Computed values

[r2SCAN+rVV10] C9H15NOS in P-1: average QTAIM atomic volume of C = 9.5 Å^3, average QTAIM atomic volume of H = 6.1 Å^3, average QTAIM atomic volume of O = 15.4 Å^3, average QTAIM atomic volume of N = 9.8 Å^3, average QTAIM atomic volume of S = 25.5 Å^3
[PBEsol] Zr3AlC2 MAX phase: ⟨γ⟩_Wulff = 2.08 J/m^2, Wulff area fraction of the main facet family = 45.7 %, flatness of the minimum-surface-energy crystal shape = 1.02, particle elongation (Gibbs–Wulff construction) = 1, ECS sphericity = 0.92, 5 nm particle formation energy = -0.539 eV/atom
[LDA] ordered Mg0.4Hg0.6S0.2Se0.8 in R3m: formation energy = -0.66 eV/atom
[MS0] Mg3Sc3Zn2Al in P-62m: volume = 20.2 Å3/atom
[r2SCAN] Sr2TmTaO6(11-1) surface in P2_1/c: γ_surf = 1.26 J/m^2
[HISS+SOC] HfZrCS in R3m: mean density of states in a window of roughly ±0.4 eV centred on E_F = 0.122 states/eV per atom
[r2SCAN] Ta3Nb3Rh2 in R32: Bader partial charge averaged over Ta sites = 0.57 e, Bader partial charge averaged over Nb sites = 0.64 e, Bader partial charge averaged over Rh sites = -1.82 e
[r2SCAN] YIrGa(100) surface in Pnma, Y termination above Ga: change in distance of the outermost Y atoms from the slab midplane on relaxation = -0.21 angstrom
[r2SCAN + spin-orbit coupling] Cr2(CN2)3 in R-3c: local orbital moment on Cr for spin quantisation along the c axis = -0.023 μ_B, orbital moment μ_L of Cr for spins parallel to the a axis = -0.024 μ_B
[GW (G0W0 from r2SCAN)] NaNbTe2 in P6_3/mmc, start: r²SCAN: calculated VBM–CBM gap = 0.83 eV
[HSE06] AgMg2GaTe4 in I-42m, Ga on Mg's site (remark: further charges may be stable): ε(+/−) − E_v = 1.77 eV, E_c − ε(+/−) = 0.40 eV
[r2SCAN+rVV10] HoAl3Cl12 in P3_112 (remark: 4f levels left out): energy above hull (E_hull) = 37 meV per atom, calculated density = 2.37 g/cm3